First-principles data

formula, symmetry, system, theory, remark, result
Al7BN8, No. 8, conduction electrons, HSE06 with spin–orbit coupling, -, "(PF/τ)_max (900 K, abs(S) ≥ 100 μV/K) 16 ×10¹⁰ W/(m K² s)"
Ca2INaO6, No. 14, conduction electrons, r2SCAN with spin–orbit coupling, -, maximum power factor divided by relaxation time at 300 K 3.3 ×10¹⁰ W/(m K² s); maximum power factor divided by relaxation time at 600 K 8.6 ×10¹⁰ W/(m K² s); maximum power factor divided by relaxation time at 900 K 14 ×10¹⁰ W/(m K² s)
TaPtS5, Cmcm, holes, r2SCAN with spin–orbit coupling, "The undoped crystal's own electrons and holes change the coefficient by 10 μV/K or more up to 10²⁰ per cm³ at 300 K, up to 10²¹ at 600 K and up to 10²¹ at 900 K, and the second set's often at heavier doping and lower temperature too. Those values hang on the overlap, and on giving electrons and holes the same relaxation time. r2SCAN can close a real gap. HSE06 gives these bands no gap", maximum power factor divided by relaxation time at 600 K 1.5 ×10¹⁰ W/(m K² s); maximum power factor divided by relaxation time at 900 K 1.2 ×10¹⁰ W/(m K² s)
La4O12Zr3, No. 2, holes, r2SCAN with spin–orbit coupling, "The holes are so heavy that they may hop rather than move in bands, which the calculation assumes", maximum power factor divided by relaxation time at 300 K 12 ×10¹⁰ W/(m K² s); maximum power factor divided by relaxation time at 600 K 16 ×10¹⁰ W/(m K² s); maximum power factor divided by relaxation time at 900 K 17 ×10¹⁰ W/(m K² s)
AgCa2O6Ta, No. 11, conduction electrons, HSE06 with spin–orbit coupling, -, maximum power factor divided by relaxation time at 300 K 7.4 ×10¹⁰ W/(m K² s); maximum power factor divided by relaxation time at 600 K 21 ×10¹⁰ W/(m K² s); maximum power factor divided by relaxation time at 900 K 32 ×10¹⁰ W/(m K² s)
BiF7Si, No. 4, conduction electrons, HSE06 with spin–orbit coupling, "The electrons are so heavy that they may hop rather than move in bands, which the calculation assumes", maximum power factor divided by relaxation time at 300 K 7.1 ×10¹⁰ W/(m K² s); maximum power factor divided by relaxation time at 600 K 11 ×10¹⁰ W/(m K² s); maximum power factor divided by relaxation time at 900 K 13 ×10¹⁰ W/(m K² s)
GeHgSe, No. 31, holes, r2SCAN with spin–orbit coupling, "The undoped crystal's own electrons and holes change the coefficient by 10 μV/K or more up to 10¹⁹ per cm³ at 600 K and up to 10²⁰ at 900 K, and the second set's often at heavier doping and lower temperature too. Those values, of which some even have their sign reversed, hang on the gap, and on giving electrons and holes the same relaxation time. r2SCAN usually makes a gap too narrow. HSE06 gives these bands a gap of 0.45 eV", maximum power factor divided by relaxation time at 300 K 14 ×10¹⁰ W/(m K² s); maximum power factor divided by relaxation time at 600 K 37 ×10¹⁰ W/(m K² s); maximum power factor divided by relaxation time at 900 K 66 ×10¹⁰ W/(m K² s)
Ca2YNbO6, P21/c, holes, r2SCAN with spin–orbit coupling, -, maximum power factor divided by relaxation time at 300 K 18 ×10¹⁰ W/(m K² s)